Calculated properties

* Sc6Ni2In (Immm): DFT-r2SCAN electrons per atom (filled shells, Sc 3d) 1.8, band centre from the Fermi level (filled shells, Sc 3d) -1.37 eV, electrons per atom (filled shells, Ni 3d) 8.9, band centre from the Fermi level (filled shells, Ni 3d) -2.27 eV, electrons per atom (filled shells, In 5s) 1.3, band centre from the Fermi level (filled shells, In 5s) -5.92 eV
* CrNbS4 (P2/m): r2SCAN+rVV10 electrons per atom (filled shells, Cr 3d) 4.8, band centre from the Fermi level (filled shells, Cr 3d) -2.31 eV, electrons per atom (filled shells, Nb 4d) 3.8, electrons per atom (filled shells, S 3p) 4.5, band centre from the Fermi level (filled shells, S 3p) -2.99 eV
* Hf2Ni4AlSi3 (P-4m2): DFT-r2SCAN electrons per atom (filled shells, Hf 5d) 3.1, band centre from the Fermi level (filled shells, Hf 5d) -2.76 eV, electrons per atom (filled shells, Ni 3d) 8.9, band centre from the Fermi level (filled shells, Ni 3d) -2.55 eV, electrons per atom (filled shells, Al 3p) 2.4, band centre from the Fermi level (filled shells, Al 3p) -4.34 eV
* C6H9N3S (P-1): r2SCAN+rVV10 electrons per atom (filled shells, S 3p) 4.4, band centre from the valence band top (filled shells, S 3p) -1.30 eV
* SrLa2GaN (P4/mmm): r2SCAN+rVV10 electrons per atom (filled shells, Ga 4p) 2.6, band centre from the Fermi level (filled shells, Ga 4p) -0.74 eV, electrons per atom (filled shells, N 2p) 4.1, band centre from the Fermi level (filled shells, N 2p) -2.72 eV
* Ag1 La2 S5 Y1 (Cmc21): DFT-r2SCAN electrons per atom (filled shells, Ag 4d) 9.7, band centre from the valence band top (filled shells, Ag 4d) -3.84 eV, electrons per atom (filled shells, La 5d) 1.7, electrons per atom (filled shells, La 4f) 0.2, band centre from the valence band top (filled shells, La 4f) -2.30 eV, electrons per atom (filled shells, Y 4d) 1.8
* Hf4Ti2In3N3 (C2/c): DFT-r2SCAN electrons per atom (filled shells, Hf 5d) 2.8, band centre from the Fermi level (filled shells, Hf 5d) -3.14 eV, electrons per atom (filled shells, Ti 3d) 2.7, band centre from the Fermi level (filled shells, Ti 3d) -2.30 eV, electrons per atom (filled shells, In 5s) 1.1, band centre from the Fermi level (filled shells, In 5s) -6.02 eV
* Ni9 Sn2 V1 (P4/mmm): DFT-r2SCAN electrons per atom (filled shells, Sn 5p) 3.0, band centre from the Fermi level (filled shells, Sn 5p) -4.81 eV
* MgNi3Si2 (P63/mmc): DFT-r2SCAN electrons per atom (filled shells, Ni 3d) 9.0, band centre from the Fermi level (filled shells, Ni 3d) -2.70 eV, electrons per atom (filled shells, Si 3p) 3.2, band centre from the Fermi level (filled shells, Si 3p) -4.71 eV
* C5H4CaN2O5 (P21/c): r2SCAN+rVV10 electrons per atom (filled shells, C 2p) 2.3, band centre from the valence band top (filled shells, C 2p) -5.97 eV, electrons per atom (filled shells, O 2p) 4.8, band centre from the valence band top (filled shells, O 2p) -3.66 eV, electrons per atom (filled shells, N 2p) 3.7, band centre from the valence band top (filled shells, N 2p) -5.09 eV
* Ca1 La1 Pt2 Si2 (P-3m1): DFT-r2SCAN electrons per atom (filled shells, La 5d) 2.0, band centre from the Fermi level (filled shells, La 5d) -2.64 eV, electrons per atom (filled shells, La 4f) 0.2, band centre from the Fermi level (filled shells, La 4f) -1.97 eV, electrons per atom (filled shells, Pt 5d) 9.0, band centre from the Fermi level (filled shells, Pt 5d) -3.81 eV
* F1 P5 Y6 (C2/m): DFT-r2SCAN electrons per atom (filled shells, Y 4d) 2.0, band centre from the Fermi level (filled shells, Y 4d) -3.54 eV, electrons per atom (filled shells, P 3p) 4.0, band centre from the Fermi level (filled shells, P 3p) -3.22 eV, electrons per atom (filled shells, F 2p) 5.6, band centre from the Fermi level (filled shells, F 2p) -7.27 eV
* Cl9 K1 Mn2 Tl3 (P-3m1): r2SCAN+U+rVV10 electrons per atom (filled shells, K 3p) 6.0, band centre from the Fermi level (filled shells, K 3p) -12.33 eV, electrons per atom (filled shells, Tl 6s) 2.0, band centre from the Fermi level (filled shells, Tl 6s) -3.71 eV, electrons per atom (filled shells, Tl 6p) 0.7, electrons per atom (filled shells, Mn 3d) 5.1
* Ca2 Hf1 P4 Sc1 (P2/m): DFT-r2SCAN electrons per atom (filled shells, Sc 3d) 1.7, electrons per atom (filled shells, Hf 5d) 2.8, electrons per atom (filled shells, P 3p) 4.3, band centre from the Fermi level (filled shells, P 3p) -1.76 eV
* Hf3NbC4 (R-3m): DFT-r2SCAN electrons per atom (filled shells, Hf 5d) 2.8, electrons per atom (filled shells, Nb 4d) 3.8, electrons per atom (filled shells, C 2p) 3.3, band centre from the Fermi level (filled shells, C 2p) -3.45 eV
* Ge2 Rh3 Y1 (Imma): DFT-r2SCAN electrons per atom (filled shells, Y 4d) 1.9, band centre from the Fermi level (filled shells, Y 4d) -2.76 eV, electrons per atom (filled shells, Rh 4d) 8.4, band centre from the Fermi level (filled shells, Rh 4d) -2.87 eV, electrons per atom (filled shells, Ge 4s) 1.3, band centre from the Fermi level (filled shells, Ge 4s) -9.83 eV